| compound | symmetry | case | theory | remark | result | experiment |
|---|---|---|---|---|---|---|
| CuPt-ordered Ga₀.₅Al₀.₅As | - | - | r²SCAN | - | largest eigenvalue of κ_lat (r2SCAN, phonon BTE, T = 300 K) 46.25 W/m·K; lattice thermal conductivity enhancement on isotopic purification at 300 K (r2SCAN) 2.0 % | - |
| cubic ordered SrHf₀.₅Ti₀.₅O₃ | Fm3̄m, no. 225 | - | r²SCAN | - | volume 12.9 A^3/atom | - |
| orthorhombic CuPd₅Mg₆ | Immm, no. 71 | - | r²SCAN | - | density of states at the Fermi level 0.37 per eV per atom | - |
| orthorhombic ordered Mo₃Ge₀.₇₅Si₀.₂₅ | Pmmm, no. 47 | - | r²SCAN | - | 44 component of the elastic stiffness tensor in Voigt notation 115 GPa; 55 component of the elastic stiffness tensor in Voigt notation 115 GPa; 66 component of the elastic stiffness tensor in Voigt notation 115 GPa | - |
| rhombohedral TlCdN₃O₆ | R3, no. 146 | - | r²SCAN | - | calculated band gap 2.47 eV | - |
| tetragonal Cu₂MgY₂ | P4/mbm, no. 127 | - | r²SCAN | - | real part of the dielectric function at 633 nm -4.4; imaginary relative permittivity (2nk) at 633 nm 12 | - |
| VMn2Ga5 | I4/mmm | - | r²SCAN | - | PDOS(E_F) of vanadium 3d orbitals per eV per atom of V 1.19; PDOS(E_F) of manganese 3d orbitals per eV per atom of Mn 0.54; PDOS(E_F) of gallium 4s orbitals per eV per atom of Ga 0.026; PDOS(E_F) of gallium 4p orbitals per eV per atom of Ga 0.14 | - |
| Ba2AgAuP2 | P-6m2 | - | r2SCAN+rVV10 | - | 11 component of the elastic stiffness tensor in Voigt notation 132 GPa; 12 component of the elastic stiffness tensor in Voigt notation 42.9 GPa; 13 component of the elastic stiffness tensor in Voigt notation 34.4 GPa; 33 component of the elastic stiffness tensor in Voigt notation 91.0 GPa; 44 component of the elastic stiffness tensor in Voigt notation 34.9 GPa | - |
| monoclinic AuRb₄Sb | C2/c, no. 15 | Sb-121 Mossbauer data | r²SCAN | - | isomer shift (IS) at the Sb site relative to InSb 0.60 mm/s; electric quadrupole interaction parameter eQV_zz for antimony -2.53 mm/s; main component V_zz of the EFG tensor at Sb 5.78 ×10²¹ V/m²; EFG asymmetry parameter η at the Sb site 0.35 | - |
| orthorhombic Nb₃Ti | Immm, no. 71 | - | r²SCAN | - | total magnetic moment per atom 0.00 μB per atom | - |
| tetragonal Zn₂PtSrSi | I4mm, no. 107 | - | HISS | - | calculated band gap 0.00 eV | - |
| orthorhombic Ba₃SiO | Imma, no. 74 | - | r2SCAN+rVV10 | - | hull distance 0.0 meV per atom; E_coh 4.31 eV atom⁻¹; ρ 4.99 g/cm^3 | - |
| triclinic Li₂K₂SiO₄ | P1̄, no. 2 | - | r²SCAN | - | DOS effective mass m_d* of the conduction band 0.51 m_0; CB effective density of states at 300 K 9.1e+18 cm^-3; splitting between the lowest and second-lowest conduction bands 2.00 eV; hole eff. mass 4.4 m_0; hole DOS mass m_dh 7.5 m_0; effective density of states in the valence band at 300 K 5.1e+20 cm^-3 | - |
| orthorhombic ZnAg₂Ca₃ | Cmmm, no. 65 | neutral point defect V_{Ag}, pure-element reservoirs, 24-atom supercell | HSE06 | doubtful: it includes the strain energy of another functional's geometry | defect formation enthalpy ΔH_f 0.70 eV | - |
| Y2NiAu | Amm2 | - | r²SCAN | - | width of the photon-energy range with hyperbolic dispersion 0.00 eV; mean interband ε″ (800–2500 nm) 37 | - |
| trigonal RhSrKF₆ | P312, no. 149 | +0.5% (112̄0) biaxial strain | SevenNet-l3i5 (machine-learned potential) | - | energy difference ΔE with respect to the unstrained lattice 0.152 meV per atom; mean in-plane stress σ_∥ (positive = tensile) 0.282 GPa | - |
| hexagonal CuMg₂Ca₂P₃ | P6₃/mmc, no. 194 | p-type transport | r2SCAN + SOC | The undoped crystal's own electrons and holes change the coefficient by 10 μV/K or more up to 10¹⁹ per cm³ at 900 K, and the second set's often at heavier doping and lower temperature too. Those values hang on the gap, and on giving electrons and holes the same relaxation time. r2SCAN usually makes a gap too narrow. HSE06 gives these bands a gap of 1.15 eV | S (300 K, doping 1e+18 cm⁻³) 486 μV/K; S (300 K, doping 1e+19 cm⁻³) 292 μV/K; S (300 K, doping 1e+20 cm⁻³) 119 μV/K; S (300 K, doping 1e+21 cm⁻³) 15 μV/K | - |
| HfO₂(010) [Pbca]/rhombohedral InBO₃(101̄1) interface | - | - | r2SCAN+rVV10 | - | work per unit area to separate the interface into two free surfaces 2.04 J/m²; shortest interfacial contact distance 2.01 Å; interface dipole Δ 0.45 eV | - |
| tetragonal Co₈Fe | I4/mmm, no. 139 | j: 0.62, double counting: fixed, bands: pbesol, kelvin: 600 | PBEsol+DMFT at 600 K with J = 0.62 eV and a fixed double counting, paramagnetic | - | energy gap from paramagnetic DMFT 0.0 eV; m*/m_DFT from DMFT 1.90; DMFT Sommerfeld coefficient per mole of formula units 90.0 mJ/(mol K²); maximum persistent local moment μ_loc (one Cartesian component, paramagnetic DMFT) 1.20 Bohr magnetons; largest DMFT instantaneous local moment m_inst along the spin quantisation axis 2.10 Bohr magnetons | - |
| orthorhombic Rh₅Sc₆Si | Cmmm, no. 65 | - | r²SCAN | - | interband contribution to ε_2 at 0.5 eV 98; interband contribution to ε_2 at 0.75 eV 68; interband contribution to ε_2 at 1 eV 44; interband contribution to ε_2 at 1.25 eV 26; interband contribution to ε_2 at 1.5 eV 15; interband contribution to ε_2 at 2 eV 8.0 | - |
| hexagonal GaAuMn | P6₃/mmc, no. 194 | - | PBEsol | - | lowest optical phonon frequency at Γ (imaginary shown as negative) 58.57 1/cm | - |
| huanzalaite (WMgO₄) | - | +1% biaxial (001) strain at constant perpendicular cell length | SevenNet-0 (machine-learned potential) | - | energy difference ΔE with respect to the unstrained lattice 1.904 meV per atom; mean in-plane stress σ_∥ (positive = tensile) 2.597 GPa | - |
| Ba3MgRu2O9 | P63/mmc | - | r²SCAN | - | bulk elastic modulus 118 GPa | - |
| cubic BaMoO₃(111)/hexagonal BaAg₅(0001) interface | - | - | r2SCAN+rVV10 | - | work per unit area to separate the interface into two free surfaces 1.90 J/m²; shortest interfacial contact distance 2.58 Å; contact potential difference Φ(BaMoO₃) − Φ(BaAg₅) 0.780 eV | - |
| SP2O6F2 | P-3 | - | r2SCAN+D3(BJ) | without LO-TO splitting | maximum zone-center phonon frequency (no LO-TO splitting) 1056 1/cm | - |
| monoclinic ordered Hf₀.₇₅Zr₀.₂₅O₂ | C2/m, no. 12 | point defect Ge_{Hf} (site 1 of 2), substitution level 1/12 | HSE06 | - | a-axis length 9.627 Å; b 6.422 Å; lattice parameter c 4.816 Å; mean dopant–neighbour distance over the 6 closest atoms 1.937 Å; volume change per atom -1.730 % | - |
| orthorhombic ordered Cd₀.₂Zn₀.₈Te₀.₈Se₀.₂ | Imm2, no. 44 | - | r2SCAN+rVV10 | - | specific heat at constant volume at 298 K 0.249 J g⁻¹ K⁻¹ | - |
| TiO | P1 | - | HSE06 | - | calculated band gap 0.64 eV | - |
| hexagonal SnSe₂ | P6₃/mmc, no. 194 | - | PBEsol+D3(BJ) | - | formation energy -0.20 eV atom⁻¹ | SnSe2 (P-3m1): formation enthalpy = -124.7 kJ/mol (298 K) |
| tetragonal TaVSi | P4/nmm, no. 129 | - | PBEsol | doubtful: the cell is unstable against strain in DFT | elastic tensor component C11 164.4 GPa; elastic tensor component C12 266.9 GPa; elastic tensor component C13 100.8 GPa; elastic tensor component C33 392.5 GPa; elastic tensor component C44 47.03 GPa | - |
| HfSe₃/PbBi₂Te₄ van der Waals heterostructure | - | - | r2SCAN+rVV10 | - | adhesion energy 15.1 meV/Å^2; van der Waals gap 3.60 Å; interface dipole Δ -0.0373 eV | - |
| trigonal Hg₅CdS₄Te₂ | P3m1, no. 156 | +3% strain along [112̄0], no Poisson relaxation | Stillinger-Weber (force field) | - | lowest optical phonon frequency at Γ (imaginary shown as negative) 23.38 1/cm | - |